Ba3Zn4Sn2 [C2/m]
functional: r²SCAN
electrons per atom (filled shells, Sn 5p): 4.2
band centre from the Fermi level (filled shells, Sn 5p): -1.59 eV

orthorhombic Eu$_{2}$Rh$_{5}$B$_{4}$ (europium rhodium boride) [Fmmm, No. 69]
functional: r²SCAN
electrons per atom (filled shells, B 2p): 2.3
band centre from the Fermi level (filled shells, B 2p): -3.90 eV

NbRu3Ga2 [P4/mmm]
functional: r²SCAN
electrons per atom (filled shells, Nb 4d): 3.9
band centre from the Fermi level (filled shells, Nb 4d): -3.53 eV
electrons per atom (filled shells, Ru 4d): 7.4
band centre from the Fermi level (filled shells, Ru 4d): -2.56 eV
electrons per atom (filled shells, Ga 4s): 1.0
band centre from the Fermi level (filled shells, Ga 4s): -7.53 eV

hexagonal LaIr$_{3}$Ge$_{2}$ (lanthanum iridium germanide) [P6/mmm, No. 191]
functional: r²SCAN
electrons per atom (filled shells, La 5d): 2.1
band centre from the Fermi level (filled shells, La 5d): -3.12 eV
electrons per atom (filled shells, La 4f): 0.2
band centre from the Fermi level (filled shells, La 4f): -2.18 eV
electrons per atom (filled shells, Ir 5d): 8.1
band centre from the Fermi level (filled shells, Ir 5d): -3.10 eV

Ba3Pd2Ga2 [Immm]
functional: r²SCAN
electrons per atom (filled shells, Ba 5p): 6.0
band centre from the Fermi level (filled shells, Ba 5p): -14.04 eV
electrons per atom (filled shells, Pd 4d): 9.6
band centre from the Fermi level (filled shells, Pd 4d): -2.82 eV
electrons per atom (filled shells, Ga 4s): 1.4
band centre from the Fermi level (filled shells, Ga 4s): -6.03 eV

tetragonal Fe-Rh-Au compound Fe$_{2}$RhAu [P4/mmm, No. 123]
functional: r²SCAN
electrons per atom (filled shells, Fe 3d): 6.5
band centre from the Fermi level (filled shells, Fe 3d): -3.15 eV
electrons per atom (filled shells, Rh 4d): 8.5
band centre from the Fermi level (filled shells, Rh 4d): -2.53 eV
electrons per atom (filled shells, Au 5d): 9.6
band centre from the Fermi level (filled shells, Au 5d): -5.43 eV

tetragonal Mg-Ti-Pd compound MgTiPd$_{14}$ [P4/mmm, No. 123]
functional: r²SCAN
electrons per atom (filled shells, Ti 3d): 2.6
band centre from the Fermi level (filled shells, Ti 3d): -2.66 eV
electrons per atom (filled shells, Pd 4d): 9.3
band centre from the Fermi level (filled shells, Pd 4d): -2.64 eV

orthorhombic Sr-Pt-Zn compound Sr$_{3}$PtZn$_{2}$ [Pnma, No. 62]
functional: r²SCAN
electrons per atom (filled shells, Pt 5d): 9.5
band centre from the Fermi level (filled shells, Pt 5d): -3.16 eV
electrons per atom (filled shells, Zn 3d): 10
band centre from the Fermi level (filled shells, Zn 3d): -7.41 eV

monoclinic Ca$_{2}$NiVO$_{6}$ (calcium nickel vanadium oxide) [P2$_{1}$/m, No. 11]
functional: r2SCAN+U
electrons per atom (filled shells, Ni 3d): 8.0
band centre from the Fermi level (filled shells, Ni 3d): -3.44 eV
electrons per atom (filled shells, V 3d): 2.9
band centre from the Fermi level (filled shells, V 3d): -4.21 eV
electrons per atom (filled shells, O 2p): 5.0
band centre from the Fermi level (filled shells, O 2p): -2.74 eV

monoclinic CdBF$_{5}$ [C2/c, No. 15]
functional: r²SCAN
electrons per atom (filled shells, Cd 4d): 9.9
band centre from the valence band top (filled shells, Cd 4d): -4.86 eV
electrons per atom (filled shells, B 2p): 0.8
band centre from the valence band top (filled shells, B 2p): -5.39 eV
electrons per atom (filled shells, F 2p): 5.6
band centre from the valence band top (filled shells, F 2p): -2.79 eV

DyFe6Ge6 [Cmcm, no. 63]
functional: r²SCAN
electrons per atom (filled shells, Dy 5d): 2.6
band centre from the Fermi level (filled shells, Dy 5d): -3.54 eV
electrons per atom (filled shells, Fe 3d): 6.8
band centre from the Fermi level (filled shells, Fe 3d): -2.93 eV
electrons per atom (filled shells, Ge 4s): 1.4
band centre from the Fermi level (filled shells, Ge 4s): -9.36 eV

orthorhombic Ca-Pd-In compound CaPd$_{5}$In$_{2}$ [Immm, No. 71]
functional: r²SCAN
electrons per atom (filled shells, Pd 4d): 9.5
band centre from the Fermi level (filled shells, Pd 4d): -2.77 eV
electrons per atom (filled shells, In 5s): 1.3
band centre from the Fermi level (filled shells, In 5s): -5.49 eV
electrons per atom (filled shells, In 5p): 1.8
band centre from the Fermi level (filled shells, In 5p): -3.12 eV

monoclinic BiY$_{6}$Sb$_{3}$Se$_{2}$ [C2/m, No. 12]
functional: r2SCAN+rVV10
electrons per atom (filled shells, Y 4d): 2.0
band centre from the Fermi level (filled shells, Y 4d): -3.30 eV
electrons per atom (filled shells, Bi 6s): 1.6
band centre from the Fermi level (filled shells, Bi 6s): -11.46 eV
electrons per atom (filled shells, Bi 6p): 3.8
band centre from the Fermi level (filled shells, Bi 6p): -2.79 eV

LaMoBO6 [P21/c]
functional: r²SCAN
electrons per atom (filled shells, B 2p): 1.1
band centre from the valence band top (filled shells, B 2p): -5.06 eV
electrons per atom (filled shells, O 2p): 4.8
band centre from the valence band top (filled shells, O 2p): -2.11 eV

monoclinic In$_{2}$Sn$_{2}$Se$_{5}$ (indium tin selenide) [C2/m, No. 12]
functional: r2SCAN+rVV10
electrons per atom (filled shells, Se 4p): 4.5
band centre from the valence band top (filled shells, Se 4p): -3.42 eV

trigonal Co-Ni-Cu compound CoNi$_{2}$Cu$_{2}$ [P$\bar{3}$m1, No. 164]
functional: r²SCAN
electrons per atom (filled shells, Co 3d): 7.7
band centre from the Fermi level (filled shells, Co 3d): -3.00 eV
electrons per atom (filled shells, Ni 3d): 8.8
band centre from the Fermi level (filled shells, Ni 3d): -2.21 eV
electrons per atom (filled shells, Cu 3d): 9.8
band centre from the Fermi level (filled shells, Cu 3d): -3.10 eV

rhombohedral Ba$_{2}$SrAs (barium strontium arsenide) [R3m, No. 160]
functional: r2SCAN+rVV10
electrons per atom (filled shells, Ba 5p): 6.0
band centre from the Fermi level (filled shells, Ba 5p): -13.97 eV
electrons per atom (filled shells, As 4s): 1.8
band centre from the Fermi level (filled shells, As 4s): -9.47 eV
electrons per atom (filled shells, As 4p): 5.0
band centre from the Fermi level (filled shells, As 4p): -1.57 eV

tetragonal Ba-Ca-Au-In compound BaCaAu$_{2}$In [I$\bar{4}$m2, No. 119]
functional: r²SCAN
electrons per atom (filled shells, In 5p): 2.8
band centre from the Fermi level (filled shells, In 5p): -2.10 eV

orthorhombic Ti-Sn compound Ti$_{13}$Sn$_{3}$ [Amm2, No. 38]
functional: r²SCAN
electrons per atom (filled shells, Ti 3d): 2.9
band centre from the Fermi level (filled shells, Ti 3d): -1.24 eV
electrons per atom (filled shells, Sn 5s): 1.4
band centre from the Fermi level (filled shells, Sn 5s): -8.27 eV
electrons per atom (filled shells, Sn 5p): 3.3
band centre from the Fermi level (filled shells, Sn 5p): -3.13 eV

KPbTiCl6 [Cc]
functional: r2SCAN+U+rVV10
electrons per atom (filled shells, K 3p): 6.0
band centre from the valence band top (filled shells, K 3p): -12.87 eV
electrons per atom (filled shells, Pb 6s): 2.0
band centre from the valence band top (filled shells, Pb 6s): -7.30 eV
electrons per atom (filled shells, Pb 6p): 1.2
electrons per atom (filled shells, Ti 3d): 2.4

MnAl [Pnma]
functional: r²SCAN
electrons per atom (filled shells, Mn 3d): 5.8
band centre from the Fermi level (filled shells, Mn 3d): -2.48 eV
electrons per atom (filled shells, Al 3p): 2.5
band centre from the Fermi level (filled shells, Al 3p): -3.76 eV

monoclinic TiSnS$_{4}$ (titanium tin sulfide) [P2/m, No. 10]
functional: r2SCAN+rVV10
electrons per atom (filled shells, Ti 3d): 2.5
band centre from the Fermi level (filled shells, Ti 3d): -2.81 eV
electrons per atom (filled shells, Sn 5s): 1.1
band centre from the Fermi level (filled shells, Sn 5s): -8.29 eV
electrons per atom (filled shells, Sn 5p): 2.0
electrons per atom (filled shells, S 3p): 4.6

cubic Nb-Mn-Ru-Ir compound NbMnRuIr [F$\bar{4}$3m, No. 216]
functional: r²SCAN
electrons per atom (filled shells, Ir 5d): 8.0
band centre from the Fermi level (filled shells, Ir 5d): -3.68 eV

cubic Nb-Mn-Co compound NbMnCo$_{2}$ [Fm$\bar{3}$m, No. 225]
functional: r²SCAN
electrons per atom (filled shells, Nb 4d): 4.5
band centre from the Fermi level (filled shells, Nb 4d): -2.79 eV
electrons per atom (filled shells, Mn 3d): 5.6
band centre from the Fermi level (filled shells, Mn 3d): -2.63 eV
electrons per atom (filled shells, Co 3d): 7.8
band centre from the Fermi level (filled shells, Co 3d): -2.35 eV